With strained cells' levels (r2SCAN, without spin-orbit coupling), we obtain for tetragonal Ag4GeO4 in P42/n a deformation potential constant for holes of 3.7 eV.